Simulation summary

- β-Y2Si2O7, Si 2p, reference: silicon, in space group 227: r2SCAN binding energy from the valence band top 99.34 eV, binding energy shift 0.55 eV, initial state part of the shift -1.70 eV, screening part of the shift 2.25 eV